Computed values

Task: estimate the DFT-r2SCAN result for BaCuO2 (Cmcm).
Answer: entropy of lattice vibrations at 50 K 12.8 J/(mol K), entropy of lattice vibrations at 100 K 36.4 J/(mol K), entropy of lattice vibrations at 200 K 78.0 J/(mol K), entropy of lattice vibrations at 298 K 110.0 J/(mol K), entropy of lattice vibrations at 600 K 174.4 J/(mol K) and entropy of lattice vibrations at 1000 K 224.0 J/(mol K)

Task: estimate the DFT-r2SCAN result for KSr4(BO3)3 (Ama2).
Answer: heat capacity at constant volume (50 K) 63 J/(mol K), heat capacity at constant volume (100 K) 158 J/(mol K), heat capacity at constant volume (200 K) 252 J/(mol K), heat capacity at constant volume (298 K) 299 J/(mol K), heat capacity at constant volume (600 K) 372 J/(mol K) and heat capacity at constant volume (1000 K) 403 J/(mol K)

Task: estimate the r2SCAN+U result for Ca3Mn2Si4O14 (C2/c).
Answer: heat capacity at constant volume (50 K) 46 J/(mol K), heat capacity at constant volume (100 K) 150 J/(mol K), heat capacity at constant volume (200 K) 301 J/(mol K), heat capacity at constant volume (298 K) 391 J/(mol K), heat capacity at constant volume (600 K) 506 J/(mol K) and heat capacity at constant volume (1000 K) 547 J/(mol K)

Task: estimate the DFT-r2SCAN result for CaCoGe3 (I4mm).
Answer: E_hull 31 meV per atom, cohesion energy 4.04 eV per atom, total DOS at the Fermi energy 0.36 per eV per atom, unrenormalized Sommerfeld coefficient γ_0 4.25 mJ/(mol K²) and theoretical density 5.91 g/cm3

Q: What does DFT-r2SCAN give for PrSi (Pnma)?
A: The E_hull is 0.0 meV per atom, the total DOS at the Fermi energy is 0.65 per eV per atom, the unrenormalized Sommerfeld coefficient γ_0 is 3.08 mJ/(mol K²) and the theoretical density is 5.66 g/cm3.
Experiment gives it a density of 5.84 g/cm³ (FeB type, X-ray density).

Task: estimate the PBEsol+DMFT result for Be2Nb (P6/mmm).
Answer: electronic specific-heat coefficient γ 2.958 mJ/(mol K²)

Q: What does PBEsol+DMFT give for T′-La2CuO4 (I4/mmm) (-2% (001) biaxial strain)?
A: The electronic specific-heat coefficient γ is 2.786 mJ/(mol K²).

Q: What does DFT-r2SCAN give for LiIrB (Fddd)?
A: The E_hull is 0.0 meV per atom, the cohesion energy is 5.54 eV per atom, the total DOS at the Fermi energy is 0.09 per eV per atom, the unrenormalized Sommerfeld coefficient γ_0 is 0.63 mJ/(mol K²), the theoretical density is 9.49 g/cm3 and the ΔE_f with SOC is -0.559 eV per atom.